First-principles data

According to DFT (r2SCAN), orthorhombic Ca2CdAsBi [Cmc21] has a calculated band gap of 0.62 eV.

According to DFT (r2SCAN), rhombohedral Zr3N2 [R-3m] has an imaginary dielectric function ε2 (interband only) at 0.5 eV of 56, an imaginary dielectric function ε2 (interband only) at 0.75 eV of 46, an imaginary dielectric function ε2 (interband only) at 1 eV of 37, an imaginary dielectric function ε2 (interband only) at 1.25 eV of 34, an imaginary dielectric function ε2 (interband only) at 1.5 eV of 25 and an imaginary dielectric function ε2 (interband only) at 2 eV of 16.

Experimentally, unstrained CdSe (α, P63mc) has a band gap of 1.74 eV (298 K). According to GLLB-SC, wurtzite cadmium selenide [P63mc] (-0.5% (11-20) biaxial strain) has a calculated band gap of 1.46 eV.

At the DFT (r2SCAN) level, NbCuIn [I4mm] shows an imaginary dielectric function ε2 (interband only) at 0.5 eV of 28, an imaginary dielectric function ε2 (interband only) at 0.75 eV of 36, an imaginary dielectric function ε2 (interband only) at 1 eV of 31, an imaginary dielectric function ε2 (interband only) at 1.25 eV of 26, an imaginary dielectric function ε2 (interband only) at 1.5 eV of 21 and an imaginary dielectric function ε2 (interband only) at 2 eV of 18.

According to DFT (r2SCAN), La2Ir3AgSb4 [P-4m2] has a formation enthalpy of -0.72 eV/atom.

At the DFT (r2SCAN) level, Ba3MgZn2 [P4/mmm] shows an imaginary dielectric function ε2 (interband only) at 3 eV of 4.8 and an imaginary dielectric function ε2 (interband only) at 5 eV of 2.5.

At the DFT (r2SCAN) level, hexagonal Zn3Cu2Zr3 [P-62m] shows a principal component of the electric field gradient at the zirconium site of 8.04 ×10²¹ V/m², an asymmetry parameter of the electric field gradient at Zr of 0.34, a magnitude of CQ(Zr) of 34.2 MHz, a highest zero-field quadrupole resonance frequency of the Zr nuclei of 10.1 MHz, a principal component of the electric field gradient at the copper site of 0.83 ×10²¹ V/m² and an asymmetry parameter of the electric field gradient at Cu of 0.00.

According to DFT (r2SCAN), cubic ZnRhNiNb [F-43m] has an energy above hull (E_hull) of 80 meV/atom, a cohesion energy of 4.85 eV/atom and a calculated density of 9.49 g/cm³.

At the DFT (r2SCAN) level, a dilute Si solute in Cu3Al [Pmmn] (remark: it replaces Al; with a chemical potential of -0.69 eV for the replaced atom) shows a solution energy relative to the elemental solute of -0.11 eV.

According to BEEF-vdW, tetragonal PtBa3O4 [I4/mmm] (+1% (001) biaxial strain) has a min. optical phonon freq. at Γ (imag. as negative) of 34.78 1/cm.

At the DFT (r2SCAN) level, trigonal IrAgTeO6 [P-31c] shows a principal component of the electric field gradient at the tellurium site of 7.81 ×10²¹ V/m², an asymmetry parameter of the electric field gradient at Te of 0.00, a principal component of the electric field gradient at the oxygen site of -10.7 ×10²¹ V/m² and an asymmetry parameter of the electric field gradient at O of 0.61.

According to PET-OMat-S (machine-learned potential), rhombohedral NiBa3O4 [R-3c] (uniaxial strain ε = -1% along [0001]) has a mean atomic volume of 19.1 Å^3/atom.

At the DFT (r2SCAN) level, rhombohedral U3PaCs2O12 [R-3m] shows a N(EF) of 0.60 per eV per atom.

According to DFT (r2SCAN), rhombohedral Zr3ON [R-3] has a volume-normalised absorption cross-section of a small spherical particle in water over 400–700 nm of 16 μm²/μm³ and a volume-normalised absorption cross-section of a small spherical particle in water over 700–1350 nm of 5.1 μm²/μm³.

According to DFT (r2SCAN), hexagonal ZrSc6Y2 [P6/mmm] has a principal component of the electric field gradient at the zirconium site of -7.53 ×10²¹ V/m², a magnitude of CQ(Zr) of 32.0 MHz and a highest zero-field quadrupole resonance frequency of the Zr nuclei of 9.59 MHz.

At the DFT-PBEsol level, orthorhombic In2AgCuAu8 [Pmmm] (superlattice, 1/1 stacking) shows an electronic density of states near the Fermi level (within about 0.4 eV) of 0.294 states/eV per atom.

At the DFT (r2SCAN) level, the 155Gd Mössbauer resonance in monoclinic gadolinium oxyorthosilicate [C2/c] shows a site-averaged isomer shift δIS (rel. to SmPd3 source) of 0.53 mm/s.

According to hybrid DFT (HSE06), hexagonal RbGa3Se2O6F6 [P63mc] has a calculated band gap of 6.95 eV.

According to r²SCAN+rVV10 with HSE06 band edges, Pmc21 ScAlN2 (010) [wurtzite (10-10)]/I23 Bi12SiO20 (100), lattice match 2 has a valence band lineup (ScAlN2 measured from Bi12SiO20) of 1.13 eV and a conduction band lineup (ScAlN2 measured from Bi12SiO20) of 1.97 eV.

At the DFT (r2SCAN) level, tetragonal CoHf4P [P4/mcc] shows a density of states at the Fermi level with spin-orbit coupling of 0.80 per eV per atom and a cohesive energy per atom with spin-orbit coupling (SOC) of 5.97 eV/atom.

According to r²SCAN+rVV10, Ag6CdTe4 [I-42m] has a principal component of the electric field gradient at the cadmium site of 0.42 ×10²¹ V/m², an asymmetry parameter of the electric field gradient at Cd of 0.00, a principal component of the electric field gradient at the tellurium site of 14.0 ×10²¹ V/m² and an asymmetry parameter of the electric field gradient at Te of 0.82.

At the hybrid DFT (HSE06) level, a neutral gallium-site vacancy (site 1 of 2) in triclinic Ga2RaSiSe6 [P1] (pure-element reservoirs, 30-atom supercell) (remark: doubtful: it includes the strain energy of another functional's geometry) shows a formation energy of 3.80 eV.

According to DFT (r2SCAN), Li2Se2O7 [Pnma] has a principal component of the electric field gradient at the lithium site of 0.061 ×10²¹ V/m², an asymmetry parameter of the electric field gradient at Li of 0.66, a magnitude of CQ(Li) of 0.059 MHz and a highest zero-field quadrupole resonance frequency of the Li nuclei of 0.032 MHz.

According to DFT (r2SCAN), monoclinic Pd4IrCo4 [C2/m] has a net magnetization of 1.16 μB/atom.